Computed values

BaTaSe3 (P63/mmc) by DFT-PBEsol => unit cell volume (10 atoms) 253.6 Å³
SnAlAgS4 (I-4) by PBEsol+D3(BJ) => unit-cell volume 307.9 Å³, number of formula units Z 2, volume per atom 21.99 Å³
BiIn4Te3 (I4/mmm) by DFT-r2SCAN => cell volume 483.8 Å³, number of atoms in the cell 16, volume per atom 30.24 Å³
YLiSe2 (I41/amd) by PET-OMat-S (machine-learned potential) => volume of the conventional unit cell 374.8 Å³, number of formula units Z 4
chalcopyrite ZnSiP2 (I-42d) by mBEEF => unit cell volume 301.9 Å³, number of atoms in the cell 16
BiTlCs2Br6 (Fm-3m) by DFT-PBE => cell volume V 1766 Å³, number of atoms in the cell 40
trigonal tellurium by SevenNet-0+D3(BJ) (machine-learned potential) (remark: doubtful) => conventional cell volume (3 atoms) 93.02 Å³
LiNaSb2Se4 (Imma) by r2SCAN+rVV10 => unit cell volume 772.8 Å³, number of formula units Z 4
Cu3Au-type Ir3Hf by PET-MAD-S 1.6 (machine-learned potential) => unit cell volume (Z = 1) 61.41 Å³
Ga3FeMn2 (Cmce) by DFT-r2SCAN => conventional cell volume 656.6 Å³, number of atoms in the cell 48, volume per atom 13.68 Å³
VZrN2 (P-3m1) by RPBE (remark: doubtful) => unit cell volume (4 atoms) 44.16 Å³
SrGe2 (strontium digermanide) (P-3m1) by r2SCAN-L => conventional cell volume (Z = 1) 76.08 Å³